First-principles data

Ge2CO6 (C2, #5) by MACE-MPA-0+D3(BJ) (machine-learned potential) => volume of the conventional unit cell (18 atoms) 205.8 Å³, volume per atom 11.43 Å³
HfSeS4 (P-1, #2) by HSE06+D3(BJ) => volume of the conventional unit cell (6 atoms) 124.5 Å³
Zr7TiC2N2 (Imm2, #44) by PET-MAD-S 1.6 (machine-learned potential) => volume of the conventional unit cell 386.1 Å³, number of atoms in the cell 24
RbAgBrI (R3m, #160) by MACE-MPA-0 (machine-learned potential) => volume of the conventional unit cell (hexagonal axes) 429.8 Å³, number of formula units Z 3
wurtzite zinc monoselenide (P6_3mc, #186) by PET-MAD-S 1.6+D3(BJ) (machine-learned potential) => volume of the conventional unit cell 89.54 Å³, number of atoms in the cell 4
NaCaP (F-43m, #216) by PBEsol => volume of the conventional unit cell (Z = 4) 302.2 Å³
vanadium(IV) carbide (Immm, #71) by PBE => volume of the conventional unit cell 35.94 Å³, number of atoms in the cell 4
C36H42Cr (C2, #5) by r2SCAN+rVV10 => volume of the conventional unit cell 1329 Å³, number of formula units Z 2
NbB3 (P6/mmm) by r2SCAN => volume of the conventional unit cell 78.72 Å³, number of atoms in the cell 8, volume per atom 9.840 Å³
Ca2YAu3 (Cmcm, #63) by r2SCAN+rVV10 => volume of the conventional unit cell 580.1 Å³, number of atoms in the cell 24, volume per atom 24.17 Å³
BaAg2Sb4 (Fddd, #70) by r2SCAN => volume of the conventional unit cell 1799 Å³, number of atoms in the cell 56
Ti3S4Te2 (P3m1) by r2SCAN+D3(BJ) => volume of the conventional unit cell (9 atoms) 195.1 Å³, volume per atom 21.68 Å³